S3 Sn1 Tl2 (C2/m); r²SCAN+rVV10; ρ 6.36 g/cm3; cohesive energy (E_coh) 3.40 eV per atom [experiment: density 6.3 g/cm³ (monoclinic, calculated from lattice parameters, X-ray density)]
Cl6 Li2 Mo1 (R-3); r²SCAN+U+rVV10; ρ 2.78 g/cm3; energy relative to the most stable decomposition products -12 meV per atom
Ba(ClO4)2 (C2/m); r2SCAN; ρ 3.61 g/cm3; cohesive energy (E_coh) 3.23 eV per atom [experiment: Ba(ClO4)2 (hexagonal): density 3.681 g/cm³ (298 K)]
Au1 F7 Tc1 (P-1); r²SCAN+rVV10; ρ 5.52 g/cm3; energy relative to the most stable decomposition products 16 meV per atom; cohesive energy (E_coh) 3.70 eV per atom